tetragonal Nb5Ni4P4 [I4/m] by r²SCAN => average net Bader charge per Nb atom 1.04 e, average net Bader charge per Ni atom -0.09 e, average net Bader charge per P atom -1.20 e
tetragonal Al2MgSe4 [I422] by TASK => calculated VBM–CBM gap 2.71 eV
cubic strontium aluminum niobate [Fm-3m], ε_biax = +1.5% in the (001) plane by HSE06+BSE => ground-state direct-exciton binding energy 0.681 eV, real part of the complex refractive index at 589 nm with excitonic effects 2.186
monoclinic IrNiRh [C2/m] by r²SCAN => elastic constant C11 485 GPa, elastic constant C12 212 GPa, elastic constant C13 145 GPa, elastic constant C22 414 GPa, elastic constant C23 196 GPa, elastic constant C33 416 GPa